Calculated properties

DFT-PBEsol gives ScRu2Sb [Fm-3m] a calculated E<sub>g</sub> of 0.00 eV.